Simulation summary

| compound | symmetry | theory | result |
|---|---|---|---|
| CaFeCoAs2 | I-4m2 | r²SCAN | quadrupole coupling size (As) 48.3 MHz; highest NQR line (As) 25.5 MHz |
| PdPt3In | Pnma | r²SCAN | quadrupole coupling size (In) 28.9 MHz; highest NQR line (In) 4.81 MHz |
| PaHfMoO6 | P-31c | r²SCAN+U | quadrupole coupling size (Mo) 0.979 MHz; highest NQR line (Mo) 0.294 MHz; field gradient Vzz (O) 4.26 ×10²¹ V/m²; field gradient's asymmetry (O) 0.46; quadrupole coupling size (O) 2.64 MHz; highest NQR line (O) 0.761 MHz |
| Ca2In3Ga2 | C2/m | r²SCAN | quadrupole coupling size (Ga) 15.2 MHz; highest NQR line (Ga) 7.74 MHz |
| La2MnCuN | P4/mmm | r²SCAN | quadrupole coupling size (Mn) 129 MHz; highest NQR line (Mn) 38.8 MHz; field gradient Vzz (Cu) 1.31 ×10²¹ V/m²; field gradient's asymmetry (Cu) 0.00; quadrupole coupling size (Cu) 6.95 MHz; highest NQR line (Cu) 3.48 MHz |
| Sr2IrCuN | P4/mmm | r²SCAN | quadrupole coupling size (Cu) 4.70 MHz; highest NQR line (Cu) 2.35 MHz; field gradient Vzz (N) -3.99 ×10²¹ V/m²; field gradient's asymmetry (N) 0.00; quadrupole coupling size (N) 1.97 MHz; highest NQR line (N) 1.48 MHz |
| CuNiS2 | P-4m2 | r²SCAN | quadrupole coupling size (Ni) 2.03 MHz; highest NQR line (Ni) 1.03 MHz; field gradient Vzz (S) 2.54 ×10²¹ V/m²; field gradient's asymmetry (S) 0.47; quadrupole coupling size (S) 4.26 MHz; highest NQR line (S) 2.21 MHz |
| La2Pd3InGe4 | P-4m2 | r²SCAN | quadrupole coupling size (In) 112 MHz; highest NQR line (In) 18.6 MHz |
| NaBaFeAmO6 | F-43m | r²SCAN+U | quadrupole coupling size (O) 4.70 MHz; highest NQR line (O) 1.34 MHz |
| SrIrInGa | R3m | r²SCAN | quadrupole coupling size (In) 109 MHz; highest NQR line (In) 18.2 MHz; field gradient Vzz (Ga) 15.2 ×10²¹ V/m²; field gradient's asymmetry (Ga) 0.00; quadrupole coupling size (Ga) 63.0 MHz; highest NQR line (Ga) 31.5 MHz |
| TaVSi | P-62m | r²SCAN | quadrupole coupling size (V) 3.16 MHz; highest NQR line (V) 0.657 MHz |
| Sc2ZrCu4Si4 | Immm | r²SCAN | quadrupole coupling size (Zr) 15.8 MHz; highest NQR line (Zr) 4.74 MHz; field gradient Vzz (Cu) -2.04 ×10²¹ V/m²; field gradient's asymmetry (Cu) 0.06; quadrupole coupling size (Cu) 10.9 MHz; highest NQR line (Cu) 5.43 MHz |